Simulation summary

Within PBEsol, NiPt3 intermetallic (space group R-3m) (remark: doubtful) is found to have a total magnetic moment per formula unit of 0.95 μB.

Within r²SCAN, BiMoO4 (bismuth molybdenum oxide) (space group P21/c) is found to have a total magnetic moment per formula unit of 1.00 μB.

olivine MgCoSiO4 was studied in r2SCAN+U, where its total magnetic moment per formula unit equals 0.00 μB.

Within r²SCAN, gamma-MgH2 is found to have a total magnetic moment per formula unit of 0.00 μB.

C15 PuPt2 was studied in PBEsol, where its total magnetic moment per formula unit equals 5.14 μB.

Within r2SCAN+rVV10, Nb4NiSi (niobium nickel silicide) (space group P4/mcc) is found to have a total magnetic moment per formula unit of 0.00 μB.

Within r2SCAN+rVV10, Na2AgIn3 (space group Pmm2) is found to have a total magnetic moment per formula unit of 0.00 μB.

Within r²SCAN, GaAlO3 (space group R-3) is found to have a total magnetic moment per formula unit of 0.00 μB.

ErAuAg intermetallic (space group I4mm) was studied in HSE06 (remark: another spin order may be lower), where its total magnetic moment per formula unit equals 3.03 μB.

ScNb2O2N3 (space group Cmcm) was studied in r²SCAN, where its total magnetic moment per formula unit equals 0.00 μB.

Within r²SCAN, CaPb2Bi2 (space group Cmcm) is found to have a total magnetic moment per formula unit of 0.00 μB.

VNiSi (vanadium nickel silicide) (space group P-62m) was studied in PBEsol (remark: not the ground state), where its total magnetic moment per formula unit equals 0.52 μB.